First-principles data

Formula; Space group; System; Method; Remark; Result
CoSbS (cobalt antimony sulfide); P213; temp. 600 K; r²SCAN; -; "cubic anharmonic force as a percentage of the harmonic force at classical thermal displacements 18; percentage of the inverse lifetime of heat-carrying phonons due to four-phonon collisions 5; percentage contribution of tunneling to thermal conductivity 2"
CaCo4Sn6; I-42m; -; PET-OMat-S (machine-learned potential); -; "C44 57.18 GPa; Poisson's ratio (Hill) 0.275; v_L (polycrystal) 4.606 km/s; transverse sound velocity v_t of the polycrystalline aggregate 2.565 km/s; Θ_D (elastic) 316.9 K"
FeTe2Ti; Pmna; -; r2SCAN+rVV10; -; "EFG V_zz (Fe) 8.15 ×10²¹ V/m²; Fe quadrupolar asymmetry parameter η_Q 0.25; EFG V_zz (Ti) 5.11 ×10²¹ V/m²; Ti quadrupolar asymmetry parameter η_Q 0.22; absolute value of eQV_zz/h at the titanium nucleus 30.5 MHz; highest NQR transition frequency for Ti 6.51 MHz"
CuZn2(AsO4)2; P-1; at 300 K; r²SCAN; -; "cubic anharmonic force as a percentage of the harmonic force at classical thermal displacements 16; percentage of the inverse lifetime of heat-carrying phonons due to four-phonon collisions 8; percentage contribution of tunneling to thermal conductivity 5"
TiPtSi; F-43m; (111) surface; r2SCAN+rVV10; -; surface energy γ 2.1 J/m^2
AgAsO4Zn; I-4; (001) in-plane biaxial strain of +1.5%, no out-of-plane cell relaxation; r²SCAN; -; "total energy per atom referenced to zero strain 2.869 meV per atom; average of the two in-plane principal stresses (tension taken as positive) 2.042 GPa"
AgCl4Fr2; P4/mmm; -; HSE; -; calculated band-gap energy 1.7 eV
Zn4SeS3; P-43m; interstitial H; DD-RSH-CAM; -; "charge-state transition level (+/-) referenced to the VBM 2.35 eV; charge-state transition level (+/-) under the CBM 1.39 eV"
Na2BaPbO4; I-42m; -; r²SCAN; -; "NN Pb–O separation 2.08 Å; NN Na–O separation 2.27 Å; NN Ba–O separation 2.73 Å"
IrLaO6Y; P-31c; -; r2SCAN and HSE06; -; "optical permittivity ε_opt 5.21; refractive index n 2.28; n_max − n_min 0.148; below-bandgap Fresnel reflectance 0.153; electronic polarizability volume 18.5 Å³ per formula unit; highest infrared-active longitudinal optical mode frequency 706 1/cm"
Ca4F4STe; C2/m; -; SevenNet-0 (machine-learned potential); without LO-TO splitting; highest Γ-point phonon frequency 300 1/cm
Cu3GeLa2; Fmmm; -; r²SCAN; -; "ratio of absorption cross-section to particle volume for a small sphere suspended in water at wavelengths of 400 to 700 nm 23 μm²/μm³; ratio of absorption cross-section to particle volume for a small sphere suspended in water at wavelengths of 700 to 1350 nm 6.0 μm²/μm³"
Cu2SeTe2Zr(100) surface; C2/m; Cu-terminated, with TeSe beneath; r²SCAN; -; mean in-plane tensile surface stress -0.4 N/m
face-centered cubic Au(111) on top of tetragonal SrMoO4(112); -; -; r2SCAN+rVV10 with HSE06 band edges; this method failed a lab check: a barrier's change between two metals on one substrate; "electron Schottky barrier 1.71 eV; hole Schottky barrier 3.47 eV"
YMn2P2; I4/mmm; -; r²SCAN; -; density of states at the Fermi energy 0.54 per eV per atom
CoIrNiTa; I-4m2; -; GGA-PBEsol; -; frequency of the lowest Γ-point optical mode (negative values denote imaginary frequencies) 154.3 1/cm